First-principles data

Crystal; Symmetry; Method; Result
yttrium magnesium silicide YMgSi; Pnma; r2SCAN; ΔHf -0.59 eV/atom
barium yttrium palladium oxide BaY₂PdO₅; P4/mbm; r2SCAN; "average linear thermal expansivity at T = 300 K 11.9 ppm/K; average linear CTE (300–1000 K) 13.1 ppm/K; fully quasi-harmonic thermal expansion coefficient at 300 K 12.9 ppm/K; mean Gruneisen coefficient γ(300 K) 2.06; isochoric temperature derivative of pressure at 300 K 5.1 MPa/K; zero-point volume expansion 0.70 % of volume"
R3m BaTiO3(11-20) on R-3m NaInS2(10-14); -; r2SCAN+rVV10 with HSE06 band edges; "VBO (BaTiO₃ − NaInS₂) -1.68 eV; CBO (BaTiO₃ − NaInS₂) -0.820 eV"
aluminum vanadium oxide AlVO₄; R-3; r2SCAN+rVV10; magnetic moment per atom 0.00 μB/atom
ordered Mg₀.₅Hg₀.₅S; Cm; r2SCAN; "F_vib(50 K) 35 meV per atom; F_vib(100 K) 29 meV per atom; F_vib(200 K) 8 meV per atom; F_vib(298 K) -23 meV per atom; F_vib(600 K) -161 meV per atom; F_vib(1000 K) -402 meV per atom"
FePt₂ intermetallic; P-62m; r2SCAN; mean atomic volume 14.4 Å³/atom
Co; Fm-3m; r2SCAN, with independent particles; "k_film(365 nm) 3.48; n (film, λ = 365 nm) 2.31"
Mg₂HF₃; Amm2; r2SCAN; "average net Bader charge per Mg atom 1.77 e; average net Bader charge per H atom -0.80 e; average net Bader charge per F atom -0.91 e"